DFT results

Crystal & Space group & Method & Remark & Energy of mixing ΔE$_{mix}$ (reference states: SrYAl$_4$ and SrYGa$_4$, both in space group F-43m) [meV per atom] \\
\hline
SrYAl2Ga2 & Imm2 & r2SCAN & doubtful: two programs disagree under PBEsol & -12.37 \\